First-principles data

According to r²SCAN, NpNiTlS<sub>3</sub> (P2<sub>1</sub>/m) has an absolute local spin moment on Ni including SOC of 1.01 Bohr magnetons and an absolute local spin moment on Np including SOC of 3.00 Bohr magnetons.
According to r²SCAN, TaCu<sub>3</sub>Se<sub>2</sub>S<sub>2</sub> (Cmm2) has a max. longitudinal piezo coefficient e of 0.15 C m⁻², a longitudinal piezoelectric d constant maximised over direction of 3.5 pC/N, a highest piezoelectric d constant for shear deformation of 6.4 pC/N, an absolute hydrostatic piezoelectric constant d<sub>h</sub> of 0.7 pC/N, a maximum longitudinal piezoelectric voltage coefficient of 60.4 mV m/N and a max. coupling kt² of 0.6 %.
At the r²SCAN level, SrPdZn (Pnma) shows a DOS at the Fermi level of 0.37 per eV per atom.
At the GGA-PBEsol level, the (100) surface plane of Mn<sub>2</sub>La<sub>2</sub>O<sub>3</sub>Se<sub>2</sub> (I4/mmm) (t<sub>film</sub> = 8.1 Å) (remark: not the ground state) shows a magnetic moment per atom of 0.81 μB per atom.
According to the study of doping limits (r²SCAN, against HSE06's band edges), K<sub>2</sub>SiTe<sub>5</sub> (I4/mcm) has a CBM energy minus n-type Fermi-level pinning energy of 0.638 eV.
According to r²SCAN, In<sub>2</sub>Cu<sub>9</sub>Hf (R-3m) has a L* (CIELAB colour) of 85, a CIE 1976 a* coordinate of 0.00, a CIELAB b* of 6 and a CIE 1976 a,b chroma of 6.
According to r²SCAN+U, FeSeO4 (Pnma) has a formation energy of -1.11 eV/atom.
According to GGA-PBEsol, CdRbClBr<sub>2</sub> (P2<sub>1</sub>/m) (-1.5% (001) biaxial strain) has a static k value of 8.0.
According to r²SCAN, Ga<sub>3</sub>InBa<sub>3</sub> (C2/m) has a formation energy of -0.50 eV/atom.
According to r²SCAN+rVV10, PtLa<sub>4</sub>AsTe<sub>2</sub> (P2/m) has a mean ε2 over 800–2500 nm (interband only, no Drude term) of 11.
According to r²SCAN with HSE06 band edges, interstitial Ge in Ca4GeP4 (P42/nmc) (in the growth that favours it most) (remark: further charges may be stable) has a defect formation energy ΔH<sub>D</sub>,q (q = +4, E<sub>F</sub> = E<sub>V</sub>) of 0.15 eV, a defect formation energy ΔH<sub>D</sub>,q (q = +3, E<sub>F</sub> = E<sub>V</sub>) of 0.47 eV, a defect formation energy ΔH<sub>D</sub>,q (q = +2, E<sub>F</sub> = E<sub>V</sub>) of 1.04 eV, a defect formation energy ΔH<sub>D</sub>,q (q = +1, E<sub>F</sub> = E<sub>V</sub>) of 1.74 eV and a defect formation energy ΔH<sub>D</sub>,q (q = 0, E<sub>F</sub> = E<sub>V</sub>) of 2.52 eV.
According to r²SCAN+rVV10, a film of β-MoTe<sub>2</sub>(001) on A15 W(111) has an ideal work of separation (W<sub>sep</sub>) of 2.41 J/m2, a minimum atom–atom distance between film and substrate of 2.69 Å and a contact potential difference of 0.483 eV.
According to r²SCAN, the ZrPd<sub>3</sub>/Ge(111) interface has an interfacial energy per unit area (γ<sub>int</sub>) of 0.91 J/m2.
At the r²SCAN level, Y5Al2 (Ibam) shows a volumetric mass density of 4.21 g cm⁻³.
According to r²SCAN, HfTaNb2 (Fm-3m) has an interband ε<sub>2</sub> at 3 eV of 15 and an interband ε<sub>2</sub> at 5 eV of 18.
At the r²SCAN with HSE06 band edges level, a silicon atom occupying an arsenic lattice site in MgZn<sub>2</sub>As<sub>2</sub>O<sub>8</sub> (P2<sub>1</sub>/c) (under the most favorable growth conditions for the defect) shows a defect formation energy ΔH<sub>D</sub>,q (q = +2, E<sub>F</sub> = E<sub>V</sub>) of 0.83 eV, a defect formation energy ΔH<sub>D</sub>,q (q = 0, E<sub>F</sub> = E<sub>V</sub>) of 1.63 eV and a defect formation energy ΔH<sub>D</sub>,q (q = -1, E<sub>F</sub> = E<sub>V</sub>) of 3.70 eV.